Calculated properties

With WC, we obtain for diamond-cubic Ge (Fd-3m) a cell volume (8 atoms) of 184.1 Å³ and a volume per atom of 23.01 Å³. Calculations on Sc<sub>4</sub>C<sub>3</sub> (I-43d) with HSE06 yield a cell volume V of 374.0 Å³ and a number of formula units Z of 4. Calculations on Cs<sub>2</sub>HgSe<sub>2</sub> (Pbam) with r2SCAN+D3 yield a volume of the conventional unit cell (10 atoms) of 405.0 Å³ and a volume per atom of 40.50 Å³. Calculations on Hf<sub>3</sub>Pt<sub>2</sub>Ni (P2<sub>1</sub>/m) with r2SCAN yield a cell volume (Z = 2) of 213.9 Å³. Calculations on ErWO<sub>4</sub> (Cmmm) with HSE06 yield a conventional cell volume of 154.2 Å³, a number of atoms in the cell of 12 and a volume per atom of 12.85 Å³. Calculations on Pd3GaBi2 (Cmc21) with r2SCAN yield a volume of the conventional unit cell of 484.3 Å³, a number of formula units Z of 4 and a volume per atom of 20.18 Å³. Calculations on Rb<sub>2</sub>SiH<sub>5</sub>F (I4mm) with PBEsol yield a conventional cell volume (Z = 2) of 266.0 Å³. With PET-OMat-S (machine-learned potential), we obtain for HfFe<sub>4</sub>Pd (F-43m) a volume of the unit cell of 323.9 Å³, a number of atoms in the cell of 24 and a volume per atom of 13.50 Å³.